DFT results

formula & symmetry & case & theory & remark & result & experiment \\
\hline
ordered ScIn0.5Ga0.5O3 & No. 164 & -1% [0001] uniaxial strain & MACE-MPA-0 (machine-learned potential) & without LO-TO splitting & highest zone-center phonon frequency 584 cm-1 & - \\
Li3CePa2Se6 & No. 12 & - & DFT (r2SCAN) & - & net magnetic moment 0.0 μB/atom & - \\
AlB2-type MnB2 & P6/mmm & - & BEEF-vdW & - & spin moment of Mn 2.38 μB & ordered moment = 2.6 μB (for Mn, 77 K) \\
Mg2SiO4 & P-3m1 & F on O's site, site 6i at 0.19 0.81 0.22 & r2SCAN with HSE06 band edges & - & zero phonon line (hole capture at charge -1) 5.07 eV; relaxation energy (hole capture at charge -1) 1.66 eV; mean phonon energy (hole capture at charge -1) 86 meV; lower bound on the Huang Rhys factor (hole capture at charge -1) 19.3; emission peak if radiative (hole capture at charge -1) 3.41 eV & - \\